DFT results

Q: What does DFT (PBEsol) give for α-quartz SiO2 (space group P3221)?
A: The conventional cell volume is 116.1 Å³, the number of formula units Z is 3 and the volume per atom is 12.90 Å³.

Q: What does DFT (LDA) give for CuH2N (space group No. 113) (remark: doubtful: it relaxed to a cell whose proportions differ from the given one's by over 8%)?
A: The unit cell volume (8 atoms) is 52.78 Å³.